First-principles data

At the DFT (r2SCAN) level, InAlSi₂O₆ in P2₁, #4 shows a total magnetic moment of 0.00 μB/formula unit.
At the r2SCAN+U level, Co2FeOsO6 in R3 shows a total magnetic moment of 2.0 μB/formula unit.
At the PBE+U level, Cs₂MnAs₂O₇ in Cc, #9 shows a total magnetic moment of 0.00 μB/formula unit.
According to DFT (r2SCAN), Cu₂FeO₄ in I4₁/amd, #141 has a total magnetic moment of 2.00 μB/formula unit.
According to r2SCAN+rVV10, MnNb₂TeS₃ in Cc, #9 has a total magnetic moment of 0.00 μB/formula unit.
According to DFT (r2SCAN), NbIn5Al in P4/mbm has a total magnetic moment of 0.00 μB/formula unit.
According to DFT (r2SCAN), LuGa₃O₆ in Pna2₁, #33 has a total magnetic moment of 0.00 μB/formula unit.
At the HSE06+D3 level, BI₃ in P6₃/mmc, #194 shows a total magnetic moment of 0.00 μB/formula unit.